Computed values

ordered SrSe0.25S0.75 (space group #221) by Boltzmann equation in r2SCAN -> share of the lattice thermal conductivity that is tunnelling between modes at 300 K by the Boltzmann equation in r2SCAN 2.19 %, ratio of the best direction's lattice thermal conductivity to the worst's at 300 K by the Boltzmann equation in r2SCAN 1.00, lattice thermal conductivity in its worst direction at 300 K by the Boltzmann equation in r2SCAN 9.07 W/(m K), mean width of the phonons, as a share of their frequency, at 300 K by the Boltzmann equation in r2SCAN 1.37 %, mean lattice thermal conductivity at 300 K by the Boltzmann equation in r2SCAN 9.07 W/(m K), mean lattice thermal conductivity in r2SCAN at 300 K in grains of 20 nm 2.79 W/(m K)